Computed values

Compound	Space group	Case	Theory	Result
C$_{6}$H$_{8}$IN$_{3}$O$_{2}$	P-1, No. 2	-	r2SCAN+rVV10	distance to the convex hull 404 meV per atom; E$_{coh}$ 4.41 eV atom⁻¹; calculated density 2.22 g/cm^3; spin-orbit-corrected formation energy per atom -0.089 eV atom⁻¹
C$_{15}$H$_{14}$BrNO	P-1, No. 2	-	r2SCAN+rVV10	V$_{zz}$ at the O nucleus 16.0 ×10²¹ V/m²; electric field gradient asymmetry η at the oxygen nucleus 0.75; magnitude of C$_{Q}$(O) 9.89 MHz; maximum oxygen nuclear quadrupole resonance (NQR) frequency 2.72 MHz; V$_{zz}$ at the N nucleus -11.5 ×10²¹ V/m²; electric field gradient asymmetry η at the nitrogen nucleus 0.07
Ga1 S2 Sb3 Se2 Te2	Cm, No. 8	-	TASK	calculated band gap 1.03 eV
Mg1 O6 Pd1 Pt2	Cmmm, No. 65	N incorporated on the O sublattice, frac. coords [0.21, 0.37, 0], Wyckoff 8p	r2SCAN with HSE06 band edges	zero-phonon line for hole capture in charge state -1 1.18 eV; d$_{FC}$ (hole capture, initial charge state -1) 0.57 eV; mean energy of the phonons coupled to hole capture by a centre of charge -1 38 meV; Huang–Rhys factor (lower bound) for hole capture in the -1 charge state 15.2; classical nonradiative hole-trapping barrier (defect charge -1 before capture) 0.16 eV; E$_{em}$ (radiative h⁺ capture, initial charge -1) 0.61 eV